formula; space group; theory; energy of formation [eV/atom]; observed
RbClF2; P63/mmc; r²SCAN; -1.8; -
orthorhombic Ag2MgGeS2Te2; Fmm2, #42; BEEF-vdW; -0.4; -
orthorhombic BaTa8O14; Pbam, #55; r²SCAN; -2.8; -
triclinic C14H20O3; P-1, #2; r2SCAN+rVV10; -0.2; -
Pt2MnAl; P4/mmm; r²SCAN; -0.9; -
orthorhombic Ta2NiS5; Cmcm, #63; BEEF-vdW; -0.9; -
orthorhombic BaCaZnBi2; Cmc2_1, #36; PET-OMat-S (machine-learned potential); -0.7; -
ZnSe; P63mc; r²SCAN; -0.8; ZnSe (stilleite, F-43m): formation enthalpy -39.1 kcal/mol (298 K)